DFT results

- C20H16N4O16Yb2 (P-1): r2SCAN+rVV10 electrons per atom (filled shells, Yb 4f) 13, band centre from the valence band top (filled shells, Yb 4f) -1.81 eV, electrons per atom (filled shells, C 2p) 2.4, band centre from the valence band top (filled shells, C 2p) -5.30 eV, electrons per atom (filled shells, O 2p) 4.8, band centre from the valence band top (filled shells, O 2p) -3.83 eV